compound & symmetry & method & estimated energy of the trivalent cerium 5d state below the bottom of the conduction band [eV] \\
\hline
LuYO2(O2) & Cm & r2SCAN+U, at the ground state's structure & 0.48 \\
CaZn(CO3)2 & P-4n2 & PBEsol, at the ground state's structure & 0.80 \\
La3GdO4Cl4 & Pmm2 & r2SCAN+U, at the ground state's structure & 0.02 \\